Calculated properties

When Al2GaInN4 (P-42m, tetragonal) is calculated with PET-OMat-S (machine-learned potential), the unit-cell volume is 97.14 Å³ and the number of atoms in the cell is 8.
When Cu2YGeP (I4mm, tetragonal) is calculated with GGA-PBEsol, the unit-cell volume is 156.4 Å³ and the number of formula units Z is 2.
We ran revPBE on Cd2OSe (R-3m) and found that its unit-cell volume (hexagonal axes) is 225.8 Å³ and its number of atoms in the cell is 12.
We ran GGA-PBEsol on AgLaSeSO8 (P3m1, trigonal) and found that its unit-cell volume (12 atoms) is 186.9 Å³ and its volume per atom is 15.57 Å³.
We ran PET-OMat-S (machine-learned potential) on WTa5 (Cmmm, orthorhombic) and found that its unit-cell volume is 214.4 Å³ and its number of formula units Z is 2.
When Ta6HgSn (Pm-3) is calculated with SevenNet-l3i5 (machine-learned potential), the unit-cell volume is 150.8 Å³ and the number of formula units Z is 1.
When NbSrNO2 (P4mm, tetragonal) is calculated with PET-OMAD-S (machine-learned potential), the unit-cell volume is 67.99 Å³, the number of atoms in the cell is 5 and the volume per atom is 13.60 Å³.
When B6N3As2P (P31m, trigonal) is calculated with PET-MAD-S 1.6 (machine-learned potential), the unit-cell volume is 113.3 Å³ and the number of formula units Z is 1.
When ilmenite-type LiAsO3 is calculated with r²SCAN+U, the unit-cell volume (hexagonal axes, Z = 6) is 284.7 Å³.
We ran GGA-PBE on FeOsSb3As (Pm, monoclinic) and found that its unit-cell volume is 122.0 Å³, its number of formula units Z is 1 and its volume per atom is 20.34 Å³.
We ran r²SCAN on In2PtCaBa4 (Fmmm, orthorhombic) and found that its unit-cell volume (64 atoms) is 2570 Å³.
When Li2NiO2F (C2/m) is calculated with PBE+U, the unit-cell volume is 204.7 Å³ and the number of formula units Z is 4.